| crystal | symmetry | system | functional | remark | result |
|---|---|---|---|---|---|
| orthorhombic BaYAgTe3 | Cmcm, No. 63 | K on the Ba site | HSE06 hybrid DFT | - | trap level Et − Ev (0/-) 0.02 eV; trap depth Ec − Et (0/-) 1.34 eV |
| hexagonal actinium(III) chloride (AcCl3) | P6_3/m, No. 176 | vacancy on the Ac sublattice | r²SCAN+rVV10 with HSE06 band edges | further charges may be stable | trap level Et − Ev (3+/2+) 0.41 eV; trap depth Ec − Et (3+/2+) 5.96 eV; trap level Et − Ev (2+/+) 0.53 eV; trap depth Ec − Et (2+/+) 5.84 eV; trap level Et − Ev (+/-) 1.36 eV; trap depth Ec − Et (+/-) 5.01 eV |
| InGaZnO4 | P2/m | Ga on Zn's site next to interstitial H, an ordered alloy | r2SCAN meta-GGA | at or just beyond a band edge in HSE06 | trap level Et − Ev (2+/0) 2.12 eV |
| delafossite LaCuO2 | - | Cu self-interstitial | r²SCAN with HSE06 band edges | further charges may be stable | trap level Et − Ev (+/0) 2.70 eV; trap depth Ec − Et (+/0) 1.17 eV; trap level Et − Ev (0/-) 2.81 eV; trap depth Ec − Et (0/-) 1.05 eV |
| wurtzite-derived Mg2SbN3 | Cmc2_1, No. 36 | C on the N site, Wyckoff position 4a (0, 0.35, 0.88) | r²SCAN with HSE06 band edges | further charges may be stable | trap level Et − Ev (0/-) 1.45 eV; trap depth Ec − Et (0/-) 1.25 eV |
| Sr6SeS5 | C2/m | N on Se's site | HSE06 hybrid DFT | - | trap level Et − Ev (+/0) 0.81 eV; trap depth Ec − Et (+/0) 2.55 eV; trap level Et − Ev (0/-) 1.78 eV; trap depth Ec − Et (0/-) 1.58 eV |
| ZnTi(BO3)2 | P21/c | Zn on Ti's site | r²SCAN with HSE06 band edges | further charges may be stable | trap level Et − Ev (-/2-) 1.70 eV; trap depth Ec − Et (-/2-) 2.68 eV |
| rock-salt BaSe | Fm-3m | interstitial Se | DD-RSH-CAM | further charges may be stable | trap level Et − Ev (2+/0) 0.76 eV; trap depth Ec − Et (2+/0) 2.67 eV; trap level Et − Ev (0/2-) 3.03 eV; trap depth Ec − Et (0/2-) 0.40 eV |
| monoclinic La2YRhO6 | P2_1/c, No. 14 | N on the O site, crystallographic site 4e, x/a = 0.37, y/b = 0.21, z/c = 0.06 | HSE06 hybrid DFT | - | trap level Et − Ev (+/0) 0.86 eV; trap depth Ec − Et (+/0) 2.77 eV; trap level Et − Ev (0/-) 1.37 eV; trap depth Ec − Et (0/-) 2.26 eV |
| rhombohedral Sr3ZnPtO6 | R-3c, No. 167 | vacancy on the Pt sublattice | r²SCAN with HSE06 band edges | further charges may be stable | trap level Et − Ev (2+/0) 0.01 eV; trap depth Ec − Et (2+/0) 4.38 eV; trap level Et − Ev (3-/4-) 1.70 eV; trap depth Ec − Et (3-/4-) 2.69 eV |
| B-Ta2O5 | C2/c | Mn on Ta's site | r²SCAN with HSE06 band edges | - | trap level Et − Ev (2-/3-) 3.42 eV; trap depth Ec − Et (2-/3-) 1.27 eV |
| cubic ordered Ba0.25Sr0.75F2 | Pm-3m, No. 221 | K on the Ba site | HSE06 hybrid DFT | further charges may be stable | trap level Et − Ev (0/-) 0.99 eV; trap depth Ec − Et (0/-) 7.64 eV |
| tetragonal SrAgSF | P4/nmm, No. 129 | Ag antisite on the Sr site | HSE06 hybrid DFT | The perfect crystal gains by a distortion that a defect or a carrier set off in another calculation, so it is probably unstable at 0 K, and these numbers are for the undistorted form | trap level Et − Ev (0/-) 0.05 eV; trap depth Ec − Et (0/-) 2.27 eV |
| orthorhombic Mg2VN3 | Cmc2_1, No. 36 | vacancy on the vanadium sublattice | r²SCAN with HSE06 band edges | further charges may be stable | trap level Et − Ev (3+/+) 0.60 eV; trap depth Ec − Et (3+/+) 2.46 eV; trap level Et − Ev (+/0) 2.10 eV; trap depth Ec − Et (+/0) 0.96 eV |
| monoclinic Ba2TiS4 | P2_1/m, No. 11 | Ti self-interstitial | HSE06 hybrid DFT | - | trap level Et − Ev (4+/3+) 0.07 eV; trap depth Ec − Et (4+/3+) 3.23 eV; trap level Et − Ev (3+/2+) 1.27 eV; trap depth Ec − Et (3+/2+) 2.03 eV; trap level Et − Ev (2+/+) 2.38 eV; trap depth Ec − Et (2+/+) 0.92 eV |
| orthorhombic Ba2InSbSe5 | Cmc2_1, No. 36 | Sb antisite on the In site | r²SCAN+rVV10 with HSE06 band edges | further charges may be stable; By its imaginary polar vibration the perfect crystal would distort at 0 K, and these numbers are for the undistorted form | trap level Et − Ev (2+/+) 0.35 eV; trap depth Ec − Et (2+/+) 1.12 eV; trap level Et − Ev (+/0) 0.45 eV; trap depth Ec − Et (+/0) 1.02 eV |